AM05 predicts that SrLiZn (space group P4/nmm) (on the lattice of SrMgZn) has a near-Fermi-level density of states (DOS, window half-width ≈ 0.2 eV) of 0.821 states/eV per atom. DFT-r2SCAN predicts that CaCeY2N4 (space group P2/m) has an electron effective mass of 0.53 m_0. DFT-r2SCAN gives the Rh-Ir-Al compound RhIrAl₂ (space group Fm3̄m) an E_f of -1.13 eV/atom. DFT-r2SCAN predicts that the thulium osmium boride TmOsB₂ (space group Pnma) has an ε_2 at 0.5 eV excluding the intraband (Drude) term of 57, an ε_2 at 0.75 eV excluding the intraband (Drude) term of 28, an ε_2 at 1 eV excluding the intraband (Drude) term of 17, an ε_2 at 1.25 eV excluding the intraband (Drude) term of 15, an ε_2 at 1.5 eV excluding the intraband (Drude) term of 20 and an ε_2 at 2 eV excluding the intraband (Drude) term of 20. evGW0 from r2SCAN predicts that LiNbO₂ (lithium niobite) (space group P6₃/mmc) has a smallest direct gap from eigenvalue self-consistent GW0 of 2.54 eV. B1WC predicts that the barium zirconium lead oxide Ba₃Zr₂PbO₉ (space group P3̄m1) ((0001) in-plane biaxial strain of -2.25%) has a calculated energy gap of 4.53 eV. DFT-r2SCAN gives the Y-Ag-Au-In compound Y₆Ag₃AuIn₂ (space group I4mm) an average volume per atom of 24.6 Å3/atom. DFT-r2SCAN predicts that ZrAs on AlN(000-1) has a γ_int of 2.15 J/m2. r2SCAN+rVV10 predicts that Ta₂CTe₂ (space group P3̄m1) has a B_0 of 64 GPa. DFT-r2SCAN gives Cm₆WO₁₂ (space group R3̄) an energy above hull (E_hull) of 0.0 meV/atom, a cohesive energy of 6.75 eV/atom, a ρ of 10.96 g/cm^3, a total magnetic moment of 0.00 μB per formula unit and a formation energy with SOC of -3.315 eV/atom. r2SCAN shifted to the HSE06 gap gives CsSi₃O₆(OH) (space group P2₁2₁2₁) an a-axis refractive index at 589 nm of 1.53, a b-axis refractive index at 589 nm of 1.53 and a n_c(589 nm) of 1.55. r2SCAN+rVV10 gives glassy As₅₀Sb₂₀Te₃₀ (remark: a learned potential made the glass) a mass density of 5.567 g/cm^3, a Young's modulus E of 27.2 GPa, an average CN of 2.78, a mean nearest-neighbour bond distance of 2.674 Å and a formation energy relative to the pure elements of 0.0903 eV/atom. PET-OMAD-S (machine-learned potential) predicts that BaCu2InS4 (space group I-42m) (remark: without LO-TO splitting) has a highest Γ-point phonon frequency of 334 1/cm. r2SCAN+U gives FeAsO₄ (iron(III) arsenate) (space group P6₄22) a mean Bader basin volume V_Bader of Fe of 10.0 Å3, a mean Bader basin volume V_Bader of As of 7.9 Å3 and a mean Bader basin volume V_Bader of O of 20.1 Å3. DFT-r2SCAN predicts that Nb4GaC2P (space group P-6m2) (at 4.5 GPa) has an average volume per atom of 13.8 Å3/atom. r2SCAN+SOC predicts that TaO2 (space group I41/a) (+4.5% shear strain between [110] and [001]) has a hole effective mass (harmonic mean over directions) of 2.548 m_0, an E_strain of 7.609 meV/atom and a σ_shear of 4.619 GPa. DFT-r2SCAN predicts that AuI (space group P3221) has a G of 3 GPa and an elastic modulus of 8 GPa. DFT-r2SCAN predicts that the (0 0 1) face of silver chromium fluoride Ag₃CrF₇ (space group Cm) (terminated by F over 2 Ag and, on the other side, terminated by 2 F over F) has an average surface formation energy of 0.38 J/m2 and a mean direction-averaged surface stress (tensile positive) of 0.6 N/m. DFT-r2SCAN predicts that the Ta-Fe-Ga compound TaFeGa (space group Imma) has a Ta-5d N(E_F) per eV per Ta atom of 0.61, a Fe-3d N(E_F) per eV per Fe atom of 0.53, a Ga-4s N(E_F) per eV per Ga atom of 0.012 and a Ga-4p N(E_F) per eV per Ga atom of 0.089. r2SCAN+rVV10 with HSE06 band edges gives C2/m Ga4GeO8(20-1) on Pnnm RuAs2(010) a valence band lineup (film measured from the substrate) of -3.51 eV and a conduction band lineup (film measured from the substrate) of -0.26 eV. r2SCAN+rVV10 gives Li6Ba2Mg (space group C2/m) a B_0 of 13 GPa. When SrCu2O2 (I41/amd) is measured, the band gap is 3.2 eV (p-type). r2SCAN0 gives the strontium copper oxide SrCu₂O₂ (space group I4₁/amd) a calculated energy gap of 4.13 eV. DFT-r2SCAN gives the Cu-Al compound CuAl (space group Pm3̄m) an unscreened Drude plasma energy of 7.34 eV, an energy of the lowest-lying plasmon of 16.52 eV, a −ε_1/ε_2 at 633 nm of 0.63, a solar absorptance at zero transmittance of 24 %, a visible light transmission (VLT) through a 10 nm film of 10 % and an average interband contribution to Im(ε) in the 800–2500 nm range of 49. r2SCAN+U gives AgMnAs₂O₇ (space group C2) a conduction-band density-of-states effective mass of 2.7 m_0, a conduction-band effective DOS at 300 K of 1.1e+20 per cm³, a splitting between the lowest CB and the next like-spin CB of 1.74 eV, an effective mass of a hole (m*_h) of 2.5 m_0, an effective hole mass for density of states calculations of 4.3 m_0 and a N_v at 300 K of 2.3e+20 per cm³.